formula	symmetry	theory	result
Ra2CaCl6	P-62m, No. 189	r2SCAN+rVV10	cell volume V (Z = 1) 248.6 Å³
Cu2HgGeSeS3	Pmn21, No. 31	DFT-r2SCAN	volume of the conventional unit cell 330.7 Å³; number of atoms in the cell 16
Zr4PtGa	P4/mcc, No. 124	DFT-PBEsol	unit-cell volume (12 atoms) 237.2 Å³
InGa4AsSb4	R3m, No. 160	DFT-r2SCAN	unit-cell volume (hexagonal axes) 865.8 Å³; number of atoms in the cell 30